Computed values

MgB12 in Fm-3m
functional: r2SCAN
unit cell volume: 408.7 Å³
number of formula units Z: 4

As3W2 in C2/m
functional: SevenNet-l3i5 (machine-learned potential)
unit cell volume (20 atoms): 356.3 Å³

Sr3WCr2MnCu2 in P-3m1
functional: r2SCAN
conventional cell volume: 467.6 Å³
number of formula units Z: 2
volume per atom: 25.98 Å³

zinc-blende GaSb in F-43m
functional: vdW-DF3-opt2
unit cell volume (8 atoms): 234.7 Å³
volume per atom: 29.34 Å³